First-principles data

[r2SCAN+rVV10] a-Si0.62P0.3Y0.08Ox (remark: a learned potential made the glass): density d = 2.52 g/cm^3